First-principles data

formula & symmetry & system & theory & remark & result & measured \\
\hline
SnAg$_2$MgTe$_4$ & I-4 & [100] axis strained uniaxially by +1.2% & GGA-PBEsol & without LO-TO splitting & highest phonon wavenumber at q = 0 (without LO–TO splitting) 247 cm⁻¹ & - \\
full-Heusler TiCo$_2$Si(111) & - & terminated by half a layer of Ti, with Co beneath & r²SCAN & - & site-projected magnetic moment of the outermost Co atoms 0.98 Bohr magnetons & - \\
Y5Ge6 & Cmmm & - & r2SCAN+SOC & - & DOS near E$_F$ (about ±0.4 eV) 0.414 states/eV per atom & - \\
CoPd5 & P-62m & +2.25% biaxial strain in the (10-10) plane & PET-OMat-S (machine-learned potential) & without LO-TO splitting & highest phonon wavenumber at q = 0 (without LO–TO splitting) 194 cm⁻¹ & - \\
Rh(001) on PbWO4(101) (scheelite structure) & - & - & r2SCAN+rVV10 with HSE06 band edges & - & electron Schottky barrier 2.21 eV & - \\
NbRhSr$_4$O$_8$ & Cmmm & - & r²SCAN & - & u$_{rms}$(Sr) along a at 298 K 0.092 Å; root-mean-square displacement of strontium atoms along b at 298 K 0.068 Å; u$_{rms}$,∥c(Sr, 298 K) 0.092 Å; u$_{rms}$(Rh) along a at 298 K 0.047 Å; root-mean-square displacement of rhodium atoms along b at 298 K 0.057 Å; u$_{rms}$,∥c(Rh, 298 K) 0.048 Å & - \\
BaMn2Fe4O11 & Cc & (010) surface & r2SCAN+U & - & γ$_{surf}$ 1.56 J/m² & - \\
WCoBa$_2$O$_6$ & Fm-3m & - & r2SCAN+U & - & Neel temperature 21 K; mean-field estimate of the ordering temperature 28 K; Weiss temperature -28 K; bandwidth of spin-wave excitations 4.9 meV & Néel temperature = 17 K (B-site ordered perovskite) \\
SrBaK$_2$I$_6$ & R3 & - & SCAN+rVV10 & - & mean atomic volume 49.1 Å³ per atom & - \\
ScInN2 & P4/nmm & - & SOGGA11 & - & incompressibility 197 GPa & - \\
CsNiIrCl6 & P312 & - & GGA-PBEsol & - & incompressibility 23 GPa & - \\
SbAs & C2/m & - & r2SCAN+rVV10 & - & average QTAIM charge of Sb 0.28 e; average QTAIM charge of As -0.28 e & - \\
MgCu$_2$Se$_2$ & Pnnm & - & r²SCAN & - & mean atomic volume 18.1 Å³ per atom & - \\
La2Zn5Si & Cmcm & - & r²SCAN & - & average QTAIM charge of La 1.45 e; average QTAIM charge of Zn -0.35 e; average QTAIM charge of Si -1.13 e & - \\
ZnGaAl & I4mm & - & r²SCAN & - & unscreened Drude ħω_p 11.68 eV; unscreened plasma energy (minimum over polarisation directions) 11.18 eV; ħω of the lowest plasmon 14.33 eV; LSPR quality factor −ε′/ε″ (λ = 633 nm) 1.4; solar absorptance of an opaque sample 11 %; visible light transmission (VLT) through a 10 nm film 7 % & - \\
Cs2BiPuO6 & Fm-3m & - & r2SCAN+U & - & absolute value of the nuclear quadrupole coupling constant of oxygen 5.31 MHz; highest zero-field quadrupole resonance frequency of the O nuclei 1.59 MHz & - \\
kyawthuite (BiSbO$_4$) & C2/c & (11-1) face & r²SCAN & - & γ$_{surf}$ 0.82 J/m² & - \\
Pb$_{0.238}$Ti$_{0.762}$O$_2$ & P4$_2$/mnm & random solid solution & r²SCAN & - & ΔH$_{mix}$ 38.7 meV atom⁻¹; interaction parameter of mixing Ω$_{mix}$ 0.641 eV per shared site; density ρ 5.77 g/cm^3; deviation from Vegard's law, (V − V$_{Vegard}$)/V$_{Vegard}$ 0.7 % & - \\
Pu$_2$TlKCl$_8$ & P2/m & - & r2SCAN+rVV10 & - & electron density-of-states effective mass 7.7 m_0; conduction band effective density of states N$_c$ at 300 K 5.3e+20 per cm³; ΔE to next CB (same spin) 0.00 eV; spin splitting between the conduction band edges 1.63 eV; effective mass of a hole (m*$_h$) 8.7 m_0; m$_{dh}$* 5.2 m_0 & - \\
Zn12InGa7 & R-3m & - & r²SCAN & - & imaginary part of the interband dielectric function at 0.5 eV 282; imaginary part of the interband dielectric function at 0.75 eV 185; imaginary part of the interband dielectric function at 1 eV 115; imaginary part of the interband dielectric function at 1.25 eV 71; imaginary part of the interband dielectric function at 1.5 eV 49; imaginary part of the interband dielectric function at 2 eV 25 & - \\
La2In3Ge3 & Pmmm & - & r²SCAN & - & shear elastic modulus 31.3 GPa; E-modulus 80.5 GPa; lateral contraction ratio ν 0.29; density ρ 7.14 g/cm^3; B 63.1 GPa; elastic anisotropy (universal index) 0.10 & - \\
MoCsH$_2$Br$_8$ & P-1 & - & r2SCAN+U+rVV10 shifted to the HSE06 gap & - & computed E$_{onset}$ − E$_g$ 0.08 eV; direct absorption onset at α = 10 μm⁻¹ 1.33 eV; absorption coefficient at 589 nm from direct transitions 19 per μm; theoretical maximum power conversion efficiency of a 0.5 μm thick solar cell from direct absorption 30.2 % & - \\
Ge$_4$SiS$_6$ & Cc & holes & HSE06+SOC & - & thermopower at 300 K for a doping level of 1e+18 cm⁻³ 575 uV/K; thermopower at 300 K for a doping level of 1e+19 cm⁻³ 379 uV/K; thermopower at 300 K for a doping level of 1e+20 cm⁻³ 195 uV/K & - \\
AmNa$_5$O$_4$ & Immm & - & r²SCAN & - & Fermi-level density of states g(E$_F$) in the presence of SOC 0.05 per eV per atom & - \\
Sc3SbO7 & C2221 & - & r²SCAN & - & O 2p electron count per atom (filled states) 5.0; barycentre of the filled part of the O 2p band referenced to the valence band edge E$_v$ -2.44 eV & - \\
SrS$_2$ & Immm & constrained to the BaS$_2$ lattice & MACE-MPA-0 (machine-learned potential) & - & lowest optical phonon frequency at Γ (imaginary shown as negative) 66.48 cm⁻¹ & - \\
ZrS$_2$ & P6$_3$mc & - & r2SCAN+SOC & The undoped crystal's own electrons and holes change the coefficient by 10 μV/K or more up to 10¹⁸ per cm³ at 900 K, and the second set's often at heavier doping and lower temperature too. Those values hang on the gap, and on giving electrons and holes the same relaxation time. r2SCAN usually makes a gap too narrow. HSE06 gives these bands a gap of 1.77 eV & intrinsic σ/τ at 600 K 9.4e-05 ×10¹⁸ per Ω m s; intrinsic σ/τ at 900 K 0.010 ×10¹⁸ per Ω m s & - \\
SiH3BrClF & Pnma & - & rVV10 & - & mean atomic volume 17.4 Å³ per atom & - \\
WTaMoRu & P4mm & on the lattice of TiTaMoRu & TPSS & - & DOS near E$_F$ (about ±0.2 eV) 0.658 states/eV per atom; ⟨v$_F$⟩ 3.676 10⁵ m/s & - \\
CsNa$_3$N$_4$O$_{12}$ & R32 & - & r²SCAN & - & average QTAIM atomic volume of Cs 33.2 Å3; average QTAIM atomic volume of Na 8.8 Å3; average QTAIM atomic volume of N 6.1 Å3; average QTAIM atomic volume of O 17.2 Å3 & - \\
Zn$_{13}$Ba(100) & Fm-3c & terminated by half a layer of Ba, with 2 Zn beneath & r²SCAN & - & vertical relaxation of surface barium (negative towards the centre of the slab) 0.02 Å & - \\
CuZnGaSe3 & Cm & - & HSE06+SOC & - & intrinsic carrier concentration n$_i$ at T = 600 K 2.2e+14 per cm³; intrinsic carrier concentration n$_i$ at T = 900 K 1.9e+16 per cm³ & - \\